r²SCAN+rVV10 gives F-43m AlAs(110) on I-42d CdSnP2(110), fit 4 (remark: this method missed its lab check) a ΔE_v (AlAs relative to CdSnP2) of -0.32 eV and a ΔE_c (AlAs relative to CdSnP2) of 0.52 eV.
r²SCAN+U gives rhombohedral SrNi2(AsO4)2 (#148) a mass-specific isochoric heat capacity at 298 K of 0.500 J g⁻¹ K⁻¹.
r2SCAN predicts that tetragonal Mg2Sc2Pd (#139) (remark: without LO-TO splitting) has a highest phonon wavenumber at q = 0 (without LO–TO splitting) of 272 cm^-1.
r2SCAN predicts that Ca3Ni2O6 (I4/mmm) has a cell volume per atom of 11.6 Å³ per atom.
r²SCAN+SOC gives electrons in the conduction band of tetragonal Ag2InGaTe4 (#121) (remark: The undoped crystal's own electrons and holes change the coefficient by 10 μV/K or more up to 10¹⁹ per cm³ at 600 K and up to 10¹⁹ at 900 K, and the second set's often at heavier doping and lower temperature too. Those values hang on the gap, and on giving electrons and holes the same relaxation time. r2SCAN usually makes a gap too narrow. HSE06 gives these bands a gap of 0.43 eV) a maximum power factor divided by relaxation time at 300 K of 3.8 ×10¹⁰ W/(m K² s), a maximum power factor divided by relaxation time at 600 K of 13 ×10¹⁰ W/(m K² s) and a maximum power factor divided by relaxation time at 900 K of 25 ×10¹⁰ W/(m K² s).
r²SCAN+U+rVV10 predicts that monoclinic V3IBr7 (#8) has a magnetic moment per atom of 0.64 μB/atom.
r2SCAN gives monoclinic HfO2 (P21/c) an average electronic contribution to the dielectric constant of 4.50, an average static dielectric constant of 17.2, a mean polar phonon frequency of 80 meV and a mean phonon energy of 46 meV. Experimentally, it has a static permittivity of 17 (monoclinic). Experimentally, HfO2 (phase not stated) has an electronic permittivity of 4 (refractive index squared).
r²SCAN+U predicts that triclinic SrMgCo(PO4)2 (#2) has a shortest P–O distance of 1.51 Å, a shortest Co–O distance of 1.97 Å, a shortest Mg–O distance of 2.01 Å and a shortest Sr–O distance of 2.52 Å.
r2SCAN gives tetragonal Ta2Mn5AlB2 (#127) a single-crystal elastic constant C11 of 387 GPa, a single-crystal elastic constant C12 of 129 GPa, a single-crystal elastic constant C13 of 125 GPa, a single-crystal elastic constant C33 of 229 GPa, a single-crystal elastic constant C44 of 163 GPa and a single-crystal elastic constant C66 of 129 GPa.
r²SCAN+rVV10 predicts that monoclinic Cs5SnBi2P (#14) (temperature: 300) has a largest eigenvalue of κ_lat (r2SCAN, phonon BTE, T = 300 K) of 0.27 W/(m K), a lattice contribution to the thermal conductivity at 300 K (directional average, single isotope per element, r2SCAN + BTE) of 0.25 W/(m K), a τ_4ph⁻¹/τ_tot⁻¹ for heat-carrying modes (r2SCAN-BTE, T = 300 K) of 12.4 %, a phonon mean free path at 50% cumulative lattice thermal conductivity at 300 K (BTE, r2SCAN) of 15.9 nm, a lattice thermal conductivity along the a axis at 300 K from the Boltzmann transport equation with r2SCAN of 0.22 W/(m K) and a κ_ph(300 K) parallel to b from the Peierls–Boltzmann equation at the r²SCAN level of 0.26 W/(m K).
r²SCAN+U gives cubic MoO2 (#225) a magnetic moment per atom of 0.67 μB/atom.
r²SCAN+U gives orthorhombic Mg14CoVO16 (#47) (evaluated at temperature T = 300 K) a frequency at 50% cumulative lattice thermal conductivity for 100 nm grains of 174 cm^-1 and a frequency at 90% cumulative lattice thermal conductivity for 100 nm grains of 383 cm^-1.
r²SCAN+rVV10 gives Pbam Ti9Se2(100) on R-3m RbLuS2(0001) a shortest interfacial contact distance of 3.33 Å and an interface dipole potential of 2.34 eV.
r²SCAN+U gives orthorhombic MnIrO4 (#30) a Mn magnetic moment of 2.91 Bohr magnetons and an Ir magnetic moment of -0.49 Bohr magnetons.
r²SCAN+rVV10 gives amorphous Al50Nb35Ti15 oxide (remark: a learned potential made the glass; this method failed its lab check; its conductivities tend to be low) a vibrational thermal conductivity at 600 K in the Allen–Feldman model of 1.27 W/(m K).
r2SCAN predicts that a self-trapped hole in Sb4O4(SO4)(OH)2 (Pca21) has an E_ST of 0.54 eV, a trap level above the valence band edge of 1.66 eV, a distortion energy E_dist of 1.12 eV and a barrier height for site-to-site hopping of 0.17 eV.
r²SCAN+D3(BJ) predicts that triclinic PN2F5 (#1) (at a pressure of 3 GPa) (remark: doubtful) has a lowest zone-centre optic mode frequency (negative when imaginary) of 51.13 cm^-1.
r²SCAN+rVV10 with HSE06 band edges gives Sr2NI(10-14) (R-3m)/ZnTe(110) (F-43m) a ΔE_v (Sr2NI relative to ZnTe) of -0.136 eV and a ΔE_c (Sr2NI relative to ZnTe) of 0.630 eV.
r2SCAN predicts that cubic Cr3Co2N (#213) has a chromium 3d occupation number per atom of 4.9, a centroid of the occupied Cr 3d PDOS (E_F = 0) of -2.35 eV, a cobalt 3d occupation number per atom of 7.7, a centroid of the occupied Co 3d PDOS (E_F = 0) of -2.52 eV, a nitrogen 2p occupation number per atom of 4.2 and a centroid of the occupied N 2p PDOS (E_F = 0) of -5.88 eV.
r2SCAN gives monoclinic CdTcO4 (#15) a maximum sphere-projected spin moment of 0.39 Bohr magnetons.
r2SCAN predicts that hexagonal Pd3B (#182) has a palladium 4d occupation number per atom of 9.2, a centroid of the occupied Pd 4d PDOS (E_F = 0) of -3.11 eV, a boron 2p occupation number per atom of 2.3 and a centroid of the occupied B 2p PDOS (E_F = 0) of -4.90 eV.
r²SCAN+rVV10 and HSE06 predicts that orthorhombic C6H8MnO4S2 (#18) has a single-crystal elastic constant C44 of 12.1 GPa, a single-crystal elastic constant C55 of 14.4 GPa and a single-crystal elastic constant C66 of 16.9 GPa.
SCAN gives YScSi (P4/nmm) a D(E) averaged from about 0.2 eV below to about 0.2 eV above E_F of 0.766 states/eV per atom.
r2SCAN gives Ca2Rh4GeP3 (P-4m2) a real part of the dielectric constant at a wavelength of 633 nm of -6.0 and an imaginary part of the dielectric function at 633 nm of 14.